Calculated properties

Compound, Space group, Case, Functional, Result
CsTlP2S6, Imm2, temperature: 300, "self-consistent phonons (a learned potential corrected by r2SCAN, on DFT's structure as the potential relaxed it when warm)", vibrational entropy at 300 K from SCPH with an r2SCAN-corrected machine-learning potential 361 J/(mol K); lowest temperature of dynamical stability from SCPH with an r2SCAN-corrected MLIP 0.0 K; SCPH anharmonicity σ at T = 300 K excluding zero-point fluctuations (interatomic potential corrected to the r2SCAN level) 0.26
AgIr17Mg36, No. 123, temperature: 300, "self-consistent phonons (a learned potential corrected by r2SCAN, on DFT's structure as the potential relaxed it when warm)", vibrational entropy at 300 K from SCPH with an r2SCAN-corrected machine-learning potential 1593 J/(mol K); SCPH anharmonicity σ at T = 300 K excluding zero-point fluctuations (interatomic potential corrected to the r2SCAN level) 0.19